Computed values

YBC (C2/m, no. 12) | r²SCAN | cell volume V 168.7 Å³ | number of formula units Z 4 | volume per atom 14.06 Å³
Cs2SiF6 (Fm-3m) | r2SCAN+rVV10 | cell volume V (Z = 4) 674.3 Å³
Ti2TaNbC4 (P4/mmm) | PBEsol | cell volume V (8 atoms) 83.85 Å³
high-pressure orthorhombic FeP<sub>4</sub> | LDA | cell volume V 272.2 Å³ | number of formula units Z 4 | volume per atom 13.61 Å³
Cd2ZnSe3 (Cm) | PBEsol | cell volume V (12 atoms) 313.7 Å³
LuCu<sub>2</sub>GaS<sub>4</sub> (I-4, no. 82) | HSE06 | cell volume V (Z = 2) 334.2 Å³ | volume per atom 20.89 Å³
Cd<sub>2</sub>Hg<sub>2</sub>ZnS<sub>5</sub> (I-4m2, no. 119) | PBEsol | cell volume V 474.9 Å³ | number of formula units Z 2
Hf<sub>2</sub>SnS<sub>3</sub>Se<sub>3</sub> (P3m1, no. 156) | rev-vdW-DF2 | cell volume V 213.5 Å³ | number of formula units Z 1
ZrTiS<sub>4</sub>Br<sub>4</sub> (C2, no. 5) | PET-OMat-S+D3(BJ) (machine-learned potential) | cell volume V 489.6 Å³ | number of formula units Z 2
B20 CoSi | revTPSS | cell volume V (8 atoms) 83.92 Å³
Mo4Ag (I4/m) | PET-OMat-S (machine-learned potential) | cell volume V (10 atoms) 161.8 Å³ | volume per atom 16.18 Å³
V<sub>5</sub>Te<sub>8</sub> (C2/m, no. 12) | r2SCAN+rVV10 | cell volume V (26 atoms) 645.1 Å³
Pd<sub>3</sub>Si (C2/m, no. 12) | r²SCAN | cell volume V 231.2 Å³ | number of formula units Z 4
Ruddlesden-Popper Ba<sub>2</sub>ZrO<sub>4</sub> | PET-OMAD-S (machine-learned potential) | cell volume V 233.0 Å³ | number of atoms in the cell 14
Ca2Pd4CuAs3 (P-4m2) | r²SCAN | cell volume V 184.6 Å³ | number of atoms in the cell 10 | volume per atom 18.46 Å³
La<sub>2</sub>NiSi (Amm2, no. 38) | r²SCAN | cell volume V (Z = 2) 193.4 Å³
Ag (Fm-3m) | rev-vdW-DF2 | cell volume V (4 atoms) 69.94 Å³
CoNi<sub>3</sub>Si<sub>4</sub> (R3, no. 146) | PET-OMAD-S (machine-learned potential) | cell volume V (hexagonal axes, Z = 3) 263.1 Å³
orthorhombic Mo<sub>9</sub>Se<sub>11</sub> | r²SCAN | cell volume V (Z = 4) 1785 Å³
Cd2SnO3 (P-3m1) | r²SCAN | cell volume V (6 atoms) 85.41 Å³
HfZr<sub>2</sub>Zn<sub>3</sub>Al<sub>6</sub> (C2/m, no. 12) | HSE03+SOC | cell volume V (24 atoms) 402.8 Å³
ReB<sub>2</sub> (P6<sub>3</sub>/mmc, no. 194) | MS-PBEl | cell volume V (12 atoms) 106.9 Å³
La<sub>2</sub>AgPbSb<sub>4</sub> (P-4m2, no. 115) | PET-OMAD-S (machine-learned potential) | cell volume V 218.0 Å³ | number of atoms in the cell 8 | volume per atom 27.25 Å³
Ni<sub>7</sub>PtSi<sub>8</sub> (P-1, no. 2) | r²SCAN | cell volume V (32 atoms) 394.9 Å³ | volume per atom 12.34 Å³
4H-SiC (P6<sub>3</sub>mc, no. 186) | r²SCAN | cell volume V (8 atoms) 82.64 Å³
YPd<sub>2</sub>Sn<sub>2</sub> (P4/nmm, no. 129) | PET-OMat-S (machine-learned potential) | cell volume V (Z = 2) 220.0 Å³ | volume per atom 22.00 Å³
ordered Cd<sub>0.5</sub>Mg<sub>0.5</sub>O (P6<sub>3</sub>/mmc, no. 194) | SCAN+rVV10 | cell volume V 124.8 Å³ | number of atoms in the cell 8
CsK2AsO4 (I-42m) | PBEsol | cell volume V (16 atoms) 318.4 Å³
SrCaSi (Pnma, no. 62) | r2SCAN+rVV10 | cell volume V (Z = 4) 359.3 Å³
La<sub>2</sub>CoTi<sub>3</sub>O<sub>10</sub> (I-4m2, no. 119) | PBE+U | cell volume V (Z = 2) 404.8 Å³
CaB2VO6 (P-1) | PBE+U | cell volume V 106.5 Å³ | number of formula units Z 1
MnCoPtNi (Pmmm, no. 47) | PBE | cell volume V (4 atoms) 50.62 Å³